Simulation summary

Crystal  Symmetry  Functional  Result
Cd2YAg  Imm2  HSE06  unit cell volume 176.0 Å³; number of atoms in the cell 8
stannite Cu2CdSnTe4  -  MACE-MPA-0 (machine-learned potential)  unit cell volume 499.8 Å³; number of atoms in the cell 16
ScNbGe  P4/nmm  r²SCAN+D3(BJ)  unit cell volume (Z = 2) 112.1 Å³
CsAu  Pm-3m  rSCAN  unit cell volume 78.48 Å³; number of atoms in the cell 2
Cu2In  Cmcm  r²SCAN+D3(BJ)-ATM  unit cell volume 176.8 Å³; number of atoms in the cell 12
Au2Ag  I4/mmm  r²SCAN  unit cell volume (Z = 2) 104.6 Å³; volume per atom 17.43 Å³
KCdP  P63/mmc  PBEsol+D3(BJ)  unit cell volume (Z = 2) 152.9 Å³
MgRh3In2  P-3m1  MACE-MPA-0 (machine-learned potential)  unit cell volume 99.00 Å³; number of formula units Z 1
Ba2SrCu3In9  Fmm2  PET-MAD-S 1.6 (machine-learned potential)  unit cell volume 1546 Å³; number of formula units Z 4; volume per atom 25.77 Å³
C16 Zr2Ni  I4/mcm  GGA-PBEsol  unit cell volume (Z = 4) 212.2 Å³
Ag2CaPbBr6  R3  r²SCAN  unit cell volume (hexagonal axes) 927.2 Å³; number of formula units Z 3
Pt3S4Se2  P3m1  rev-vdW-DF2  unit cell volume 172.8 Å³; number of formula units Z 1
PdICl  P21/c  rev-vdW-DF2  unit cell volume (12 atoms) 327.5 Å³
B2Al2NP3  P3m1  LAK  unit cell volume 109.4 Å³; number of formula units Z 1; volume per atom 13.68 Å³
MnCrF7  C2221  r²SCAN+U+rVV10  unit cell volume 394.2 Å³; number of atoms in the cell 36
wurtzite CdTe  -  BLYP  unit cell volume 155.3 Å³; number of formula units Z 2
Gd3Ag3Si2Ge  P-62m  r²SCAN  unit cell volume 186.3 Å³; number of formula units Z 1; volume per atom 20.70 Å³
BaS3  Aea2  LDA  unit cell volume (16 atoms) 414.7 Å³
anti-NiAs-type NbN  -  GGA-PBEsol  unit cell volume 42.45 Å³; number of formula units Z 2
MgAl2S4  I-42m  GGA-PBEsol  unit cell volume (14 atoms) 300.6 Å³
NaBiTi2O6  P4mm  LDA  unit cell volume (10 atoms) 116.9 Å³
Ru5Ir4  I4/mmm  GGA-PBEsol  unit cell volume (Z = 2) 245.7 Å³
W2MoSi6  Fmmm  GGA-PBE  unit cell volume 491.4 Å³; number of atoms in the cell 36
Ti4N3  Pm-3m  r²SCAN  unit cell volume (7 atoms) 74.97 Å³; volume per atom 10.71 Å³